Calculated properties

Cu2 Zn1 Zr1 (space group Fm-3m, cubic) by r2SCAN meta-GGA -> unit cell volume (Z = 4) 234.3 Å³, volume per atom 14.64 Å³
gallium selenide (space group Cm, monoclinic) by rVV10 -> unit cell volume 205.0 Å³, number of formula units Z 4, volume per atom 25.63 Å³
Al1 Be1 O5 Sc1 Zn1 (space group Pc, monoclinic) by r2SCAN meta-GGA -> volume of the unit cell (36 atoms) 357.8 Å³
TiNiCuAl (space group P-6m2) by EAM (force field) -> unit cell volume (Z = 2) 121.1 Å³, volume per atom 15.14 Å³